{"formula": "Na6VH8", "sg": "Fm-3m", "xc": "r²SCAN", "net magnetization [μB/atom]": 0.00}
{"formula": "barium calcium copper sulfide BaCaCuS3", "sg": "C2/m", "xc": "r²SCAN", "g(EF) [per eV per atom]": 0.49}
{"formula": "Ag9Au", "sg": "Pmmm", "xc": "rev-vdW-DF2", "remark": "doubtful: the k-mesh, or the interpolation on it, may be too coarse", "density of states within about 0.2 eV of the Fermi energy [states/eV per atom]": 0.263}
{"formula": "strontium magnesium iridium antimonide Sr2MgIr3Sb4", "sg": "P-4m2", "xc": "r²SCAN", "DOS(EF) (with SOC) [per eV per atom]": 0.49}
{"formula": "Mg2CdBr6·12H2O", "sg": "R-3", "xc": "r2SCAN+rVV10", "15 component of the elastic stiffness tensor in Voigt notation [GPa]": -1.5}
{"formula": "HfPd2Ag", "sg": "I4/mmm", "xc": "PET-OMat-S (machine-learned potential)", "mean atomic volume [Å³/atom]": 16.8}
{"formula": "intermetallic Ba12Cu6Al", "sg": "Im-3", "xc": "r²SCAN", "formation energy from the elements [eV atom⁻¹]": 0.01}
{"formula": "FeSeS", "sg": "P21/c", "case": "Sb substituting for S, 1 in 8", "xc": "PET-OMat-S (machine-learned potential)", "substitutional energy [eV]": 1.34}